* amorphous 63SnO2-28.3ZrO2-8.7In2O3 (mol%): r²SCAN with HSE06's shift (remark: a learned potential made the glass) computed Tauc optical gap 3.014 eV, real part of the refractive index at 633 nm 2.098
* BaP2 in Pc: r²SCAN+rVV10 elastic stiffness C11 76.2 GPa, elastic stiffness C12 18.7 GPa, elastic stiffness C13 28.2 GPa, elastic stiffness C22 58.3 GPa, elastic stiffness C23 25.2 GPa, elastic stiffness C33 71.1 GPa
* Zn3BeS4 in R3m: a calculation of effective masses (r²SCAN on HSE06's structure, without spin-orbit coupling) splitting between the spin-up and spin-down conduction band minima 0.00 eV, energy separation to the next conduction band at the CBM 1.10 eV, smallest separation ΔE_min to the next band for near-edge hole states 0.00 eV, lowest hole effective mass in any crystal direction 0.59 m₀, largest principal effective mass of holes 2.87 m₀, energy separation between the VBM and the opposite-spin valence band edge 0.00 eV
* Cu2NiTiO4 in P2/m, gap: HSE06, wavelength: 589, thickness: 500: r²SCAN+U with independent particles and HSE06's gap, at long wavelengths zero-frequency IPA refractive index n(0) 2.52, Δn(ω→0) in the IPA 0.165
* AgNi2RuO6 (silver nickel ruthenium oxide) in R3, No. 146: r²SCAN+U avg. Bader vol. (Ag) 13.4 Å3, avg. Bader vol. (Ni) 8.6 Å3, avg. Bader vol. (Ru) 9.9 Å3, avg. Bader vol. (O) 11.0 Å3
* Ga6AlN2As5 in Cm, No. 8: mBEEF computed band gap 0.41 eV
* GaBNP, neutral vacant N site (Va_N) in a sheet, calculated in a cell of 32 atoms: PBEsol (remark: doubtful) electron affinity 3.93 eV
* Mn3GeS7 in P1: r²SCAN+rVV10 intralayer electron effective mass 0.77 m₀, electron effective mass mn* (density of states) 2.1 m₀, effective conduction band density of states (300 K) 7.8e+19 cm⁻³, separation between the lowest conduction band and the next one of the same spin 0.02 eV, mh* 1.9 m₀, effective mass of holes within the layers 1.3 m₀
* Fe2ScO2(BO3) in Pbam, No. 55: r²SCAN+U magnitude of the B quadrupole coupling constant 2.62 MHz, highest B NQR frequency 1.31 MHz
* HIrS2 in Pmn21: rev-vdW-DF2 hole effective mass (harmonic mean over directions) 0.273 m₀, G_VRH 33.99 GPa, Hill-averaged Young's modulus 82.57 GPa, 50th-percentile optical transition energy 2.837 eV, Hill-averaged Poisson ratio 0.214
* La2Pd4InAl3 intermetallic in P-4m2, No. 115: r2SCAN principal component of the electric field gradient at the lanthanum site 4.94 ×10²¹ V/m², EFG asymmetry (La) 0.18, magnitude of the La quadrupole coupling constant 24.6 MHz, highest La NQR frequency 5.25 MHz, principal component of the electric field gradient at the indium site -1.61 ×10²¹ V/m², EFG asymmetry (In) 0.00
* MnFe2SnN in P4/mmm: r2SCAN computed electronic band gap Eg with SOC included 0.00 eV